With r2SCAN, we obtain for Mg$_5$Ta$_3$N$_8$ (R$\bar{3}$m) a volume of the conventional unit cell (hexagonal axes) of 497.3 Å³ and a number of atoms in the cell of 48.
Calculations on ZrPt$_2$S$_6$ (C2/m) with HSE06+D3 yield a volume of the conventional unit cell (Z = 2) of 365.7 Å³ and a volume per atom of 20.32 Å³.